[r²SCAN] LiBeN₂H₅F₄ (Pna2₁, no. 33): powder d_eff = 0.32 pm/V, largest nonlinear optical coefficient d with fundamental and second harmonic polarised in the same direction = 0.48 pm/V, Miller coefficient = 0.304 pm/V
[r²SCAN] SrMg₂N₂ (P3̄m1, no. 164), +0.75% strain applied along the [11̄00] axis: mean lateral strain ε_lat = -0.160 %
[r2SCAN with spin–orbit coupling] BiSb3Te6 (R3m) (remark: The undoped crystal's own electrons and holes change the coefficient by 10 μV/K or more up to 10¹⁹ per cm³ at 300 K, up to 10¹⁹ at 600 K and up to 10²⁰ at 900 K, and the second set's often at heavier doping and lower temperature too. Those values hang on the gap, and on giving electrons and holes the same relaxation time. r2SCAN usually makes a gap too narrow. HSE06 gives these bands a gap of 0.13 eV): ratio of electrical conductivity to relaxation time at 300 K without doping = 0.42 ×10¹⁸ per Ω m s, ratio of electrical conductivity to relaxation time at 600 K without doping = 2.5 ×10¹⁸ per Ω m s, ratio of electrical conductivity to relaxation time at 900 K without doping = 5.3 ×10¹⁸ per Ω m s
[r²SCAN] VPdPt (Cmcm) (remark: metallic, and in good metals electrons carry most of the heat): Pugh's ratio B/G = 2.34, longitudinal wave velocity = 4.89 km s⁻¹, transverse sound velocity = 2.55 km s⁻¹, mean sound velocity v_m = 2.86 km s⁻¹, Debye temperature = 348 K, minimum lattice thermal conductivity = 0.93 W/m-K
[r2SCAN+rVV10] KNF₅ (C2/m, no. 12): single-crystal elastic constant C46 = -1.0 GPa
[r²SCAN] Pd₇As (Fm3̄m, no. 225): magnetisation μ_0M = 0.079 T, spin polarization at the Fermi level = -31 %
[LDA] Hg₆BeS₂Se₅ (R3m, no. 160) (remark: doubtful: it includes the strain energy of another functional's geometry): ΔH_f = -0.2 eV/atom
[r²SCAN] Sc5Ag3 (P4/mmm): N_3d(E_F) of Sc in states/(eV·Sc atom) = 0.76, N_4d(E_F) of Ag in states/(eV·Ag atom) = 0.055
[r²SCAN] Ti₄Ru₃Zn (Pmmm, no. 47): small-sphere absorption in water over the 400–700 nm range = 8.0 μm²/μm³, small-sphere absorption in water over the 700–1350 nm range = 2.7 μm²/μm³
[r2SCAN+rVV10] Ga(010) on Si3N4(10−10) (β-silicon nitride structure) (remark: this method failed its lab check): work of separation (WoS) = 1.99 J m-2, work of adhesion W_ad (at most 2γ_metal) = 1.99 J m-2
[r²SCAN] Ta2RuAu (I4/mmm): shear elastic modulus = 66.1 GPa, elastic modulus (E) = 182 GPa, lateral contraction ratio ν = 0.38, density = 16.8 g/cc, bulk modulus B = 244 GPa, universal anisotropy factor A_U = 14
[HSE06] In₃Al₂GaP₅Bi (Cm, no. 8): ΔH_f = -0.3 eV/atom
[AM05] HfTi2Cu3 (P-3m1): net magnetization = 0.4 Bohr magnetons per atom
[r2SCAN, for the best-conducting or the mean polarisation] Cu₁₂MgAl₃S₁₆ (I4̄3m, no. 217): E_pl of the lowest plasmon mode (best-conducting or average polarization) = 2.09 eV
[r²SCAN] Ba₃LaRh₂O₉ (P3̄m1, no. 164): average on-site plus induced spin moment μ_s per Rh = 1.49 μ_B
[r2SCAN, harmonic] Lu2Ta3N4 (P63/mmc): frequency of the lowest-lying optic mode at the Brillouin-zone centre (r²SCAN, imaginary taken as negative) = 30 1/cm, max. phonon frequency at q = 0 (r2SCAN, without NAC) = 655 1/cm, DFT (r2SCAN) frequency of the lowest-lying period-doubling lattice mode (imaginary taken as negative) = 19 1/cm, frequency of the leading phonon instability in r²SCAN (negative, 0 if no mode is unstable) = 0 1/cm, highest phonon frequency calculated with r2SCAN = 655 1/cm, first moment of the normalized r2SCAN phonon density of states = 324 1/cm